DFT results

r2SCAN+rVV10 predicts that Ta$_{4}$BTe$_{8}$ (Pbam, orthorhombic) has a pressure dependence ∂ν$_{i}$/∂P of the highest-frequency vibration of -1.3 cm-1/GPa, a Grueneisen coefficient of the highest-lying vibrational mode of -0.05, a minimum mode Grüneisen parameter for frequencies at or above 50 cm-1 of -0.5 and a K of 24 GPa. r2SCAN meta-GGA predicts that ordered PbZr$_{0.5}$Ti$_{0.5}$O$_{3}$ (I4mm, tetragonal) has a pressure dependence ∂ν$_{i}$/∂P of the highest-frequency vibration of 6.7 cm-1/GPa, a Grueneisen coefficient of the highest-lying vibrational mode of 0.80 and a K of 96 GPa. Measurements on PbZr0.5Ti0.5O3 (alloy) find a bulk modulus of 76 GPa (ceramic, sample possibly porous). r2SCAN meta-GGA predicts that AgPt$_{5}$Si (P4/mmm, tetragonal) has a pressure dependence ∂ν$_{i}$/∂P of the highest-frequency vibration of 3.4 cm-1/GPa, a Grueneisen coefficient of the highest-lying vibrational mode of 1.96, a minimum mode Grüneisen parameter for frequencies at or above 50 cm-1 of 1.96 and a K of 218 GPa. r2SCAN meta-GGA gives Ta$_{2}$CN (P4/mmm, tetragonal) a pressure dependence ∂ν$_{i}$/∂P of the highest-frequency vibration of 3.2 cm-1/GPa, a Grueneisen coefficient of the highest-lying vibrational mode of 1.91, a minimum mode Grüneisen parameter for frequencies at or above 50 cm-1 of 1.6 and a K of 346 GPa.